Calculated properties

Formula & Symmetry & System & Functional & Remark & Result \\
\hline
Mn$_3$Co$_4$Ge$_6$ & Cmm2 & - & r2SCAN & - & density 8.06 g/cm³ \\
Na9Fe4VMo5O28 & R3m & - & r2SCAN+U & - & theoretical least direct gap 2.39 eV \\
ordered K$_{0.25}$Rb$_{0.75}$LiTe & I4mm & -1.5% equibiaxial strain in (001) & PET-MAD-S 1.6+D3(BJ) (machine-learned potential) & - & energy relative to the unstrained cell 1.547 meV/atom; mean in-plane stress, positive in tension -0.548 GPa \\
Mo$_2$Al$_3$ & I4/mmm & at 1.5 GPa & HSE06 & - & volume 15 Å³ per atom \\
HfZr$_2$Se$_6$ & P$\bar{3}$1m & - & r2SCAN+rVV10 & - & elastic constant (C11) 121 GPa; elastic constant (C12) 24.6 GPa; elastic constant (C13) 8.9 GPa; elastic constant (C33) 37.7 GPa; elastic constant (C44) 11.3 GPa; elastic constant (C15) 3.3 GPa \\
Sc$_4$As$_3$S & Cmmm & - & r2SCAN & - & electron-phonon coupling constant λ 0.187; electrons' mean free path at 300 K 13.89 nm \\
PaBr4F & I4/m & - & r2SCAN+rVV10 & - & formation energy -2.0 eV per atom \\
NbIrGa$_5$ & P4/mmm & - & PBEsol & - & volume 16 Å³ per atom \\
LaZnIn$_4$ & P2$_1$/m & - & r2SCAN & - & shear modulus 14.5 GPa; Young's modulus 40.1 GPa; Poisson ratio 0.38; density 7.37 g/cm³; hydrostatic bulk modulus 56.6 GPa; universal anisotropy index 3.1 \\
Hg$_5$I$_2$ & C2/m & - & r2SCAN+rVV10 & - & electron density of states mass 0.11 m_e; effective density of conduction states at 300 K 8.8e+17 per cm³; distance to the next conduction band 0.51 eV; hole mass 0.58 m_e; hole density of states mass 2.1 m_e; effective density of valence states at 300 K 7.8e+19 per cm³ \\
Cu2NiAl & P4/mmm & - & r2SCAN & - & shear modulus 59.8 GPa; Young's modulus 160 GPa; Poisson ratio 0.34; density 7.60 g/cm³; hydrostatic bulk modulus 169 GPa; universal anisotropy index 3.4 \\
P4$_2$/mnm RuO$_2$ (110) on an I$\bar{4}$2m Ag$_2$BaGeS$_4$ (001) substrate & - & - & r2SCAN+rVV10 & this method failed a lab check: work of separation & work of separation 1.07 J/m² \\
Sc$_3$Al & Pm$\bar{3}$m & - & r2SCAN & - & elastic constant (C11) 112 GPa; elastic constant (C12) 41.9 GPa; elastic constant (C44) 54.0 GPa \\
Ra2Mg(BO3)2 & R-3m & - & r2SCAN & - & electrons per atom (filled shells, B 2p) 1.1; band centre from the valence band top (filled shells, B 2p) -4.03 eV; electrons per atom (filled shells, O 2p) 5.2; band centre from the valence band top (filled shells, O 2p) -2.40 eV \\
Cs$_2$CdZn$_2$S$_4$ & C2/m & - & HSE06 & - & theoretical band gap 3.1 eV \\
Ta$_6$NbPdS & P4/nmm & - & rev-vdW-DF2 & - & density 14.15 g/cm³; energy above competing phases 30 meV/atom; states at Fermi level 0.75 per eV per atom \\
Sr$_2$PtZn$_2$ & C2/m & - & r2SCAN & - & nearest neighbours (Pt–Zn) 2.55 Å; nearest neighbours (Sr–Pt) 3.15 Å \\
NiPd$_5$Cu$_4$ & P4/mmm & - & r2SCAN & - & mean Bader basin volume (Ni) 10.6 Å³; mean Bader basin volume (Pd) 15.5 Å³; mean Bader basin volume (Cu) 10.9 Å³ \\
crystalline TaZrN2 on amorphous HfO2 & - & - & r2SCAN & a learned potential made the glass & work function of the parted electrode 4.211 eV; unrelaxed work of separation 1.180 J/m² \\
Cu$_3$InC & Pm$\bar{3}$m & - & WC & - & formation energy 0.4 eV per atom \\
Nb$_2$MoPt & P4/mmm & - & PBEsol & - & lowest optical phonon at the zone centre (negative if imaginary) 115.8 cm⁻¹ \\
HRhS$_2$ & Pmn2$_1$ & -1% biaxial strain in the (010) plane & rVV10 & - & lowest optical phonon at the zone centre (negative if imaginary) 95.24 cm⁻¹ \\
CuPtF$_6$ & Cc & - & r2SCAN & - & magnetic moment 0.1 μB per atom \\
NaBr·H2O & Pmma & - & r2SCAN+rVV10 & - & formation energy -1.4 eV per atom \\
TaMn$_2$ & I4/mmm & - & HSE12+SOC & - & density of states within about 0.2 eV of the Fermi level 0.443 states/eV per atom; mean Fermi velocity 4.683 10⁵ m/s \\
Fe3Ge & Pm-3m & - & r2SCAN & - & reflectance (450 nm) 50 %; reflectance (550 nm) 60 %; reflectance (633 nm) 63 %; reflectance (650 nm) 63 % \\
Sn$_5$Ge$_2$Si$_3$ & R3m & at 2 GPa & rev-vdW-DF2 & - & volume 28 Å³ per atom \\
Ti$_2$PtAuAl$_2$ & P$\bar{6}$m2 & - & r2SCAN & - & magnetisation 0.21 T; spin polarisation at Fermi level -1 % \\
Re2GaC & P-6m2 & - & r2SCAN-L & - & density of states within about 0.2 eV of the Fermi level 0.697 states/eV per atom; mean Fermi velocity 4.159 10⁵ m/s \\
PdPt$_3$Cu$_2$ & Fddd & - & r2SCAN & - & electrons per atom (filled shells, Pd 4d) 9.4; band centre from the Fermi level (filled shells, Pd 4d) -2.59 eV; electrons per atom (filled shells, Pt 5d) 9.0; band centre from the Fermi level (filled shells, Pt 5d) -3.35 eV; electrons per atom (filled shells, Cu 3d) 9.8; band centre from the Fermi level (filled shells, Cu 3d) -2.19 eV \\
Sr4V4O11 & Pm & - & r2SCAN+U & - & volume 12 Å³ per atom \\
CuCd2GaTe4 & I-4 & - & HSE06 & - & theoretical least direct gap 1.32 eV \\